{"formula": "TlPbI3 (thallium lead iodide)", "sg": "Cmcm", "xc": "r2SCAN shifted to the HSE06 gap+SOC", "calculated E_onset − Eg [eV]": 0.22, "direct absorption edge (α = 10 μm⁻¹) [eV]": 2.58, "direct optical absorption coefficient α at λ = 589 nm [per μm]": 0.72, "ideal solar cell efficiency for a 0.5 μm thick absorber with direct absorption only [%]": 18.2}
{"formula": "AgPb2US5", "sg": "Cmc2_1", "xc": "r2SCAN+rVV10 shifted to the HSE06 gap", "calculated E_onset − Eg [eV]": 0.31, "direct absorption edge (α = 10 μm⁻¹) [eV]": 2.44, "direct optical absorption coefficient α at λ = 589 nm [per μm]": 2.6, "ideal solar cell efficiency for a 0.5 μm thick absorber with direct absorption only [%]": 21.8}
{"formula": "La3PS6", "sg": "Cmc21", "xc": "r2SCAN+rVV10 shifted to the HSE06 gap", "calculated E_onset − Eg [eV]": 0.11, "direct absorption edge (α = 10 μm⁻¹) [eV]": 3.15, "direct optical absorption coefficient α at λ = 589 nm [per μm]": 0.00, "ideal solar cell efficiency for a 0.5 μm thick absorber with direct absorption only [%]": 7.3}
{"formula": "1T-zirconium disulfide", "xc": "r2SCAN+rVV10 shifted to the HSE06 gap", "calculated E_onset − Eg [eV]": 0.83, "direct absorption edge (α = 10 μm⁻¹) [eV]": 2.59, "direct optical absorption coefficient α at λ = 589 nm [per μm]": 0.00, "ideal solar cell efficiency for a 0.5 μm thick absorber with direct absorption only [%]": 7.9}
{"formula": "Zr6CCl14", "sg": "Cmce", "xc": "r2SCAN shifted to the HSE06 gap", "calculated E_onset − Eg [eV]": 0.07, "direct absorption edge (α = 10 μm⁻¹) [eV]": 2.12, "direct optical absorption coefficient α at λ = 589 nm [per μm]": 8.5, "ideal solar cell efficiency for a 0.5 μm thick absorber with direct absorption only [%]": 18.7}
{"formula": "Cu2TiS3", "sg": "Cc", "xc": "r2SCAN shifted to the HSE06 gap", "calculated E_onset − Eg [eV]": 0.18, "direct absorption edge (α = 10 μm⁻¹) [eV]": 1.67, "direct optical absorption coefficient α at λ = 589 nm [per μm]": 31, "ideal solar cell efficiency for a 0.5 μm thick absorber with direct absorption only [%]": 26.6}
{"formula": "KNaCdTe2", "sg": "I-4m2", "xc": "r2SCAN+rVV10 shifted to the HSE06 gap", "calculated E_onset − Eg [eV]": 0.08, "direct absorption edge (α = 10 μm⁻¹) [eV]": 2.81, "direct optical absorption coefficient α at λ = 589 nm [per μm]": 2.1, "ideal solar cell efficiency for a 0.5 μm thick absorber with direct absorption only [%]": 23.8}
{"formula": "BaPb4S5", "sg": "Immm", "xc": "r2SCAN shifted to the HSE06 gap+SOC", "calculated E_onset − Eg [eV]": 0.12, "direct absorption edge (α = 10 μm⁻¹) [eV]": 1.76, "direct optical absorption coefficient α at λ = 589 nm [per μm]": 20, "ideal solar cell efficiency for a 0.5 μm thick absorber with direct absorption only [%]": 28.6}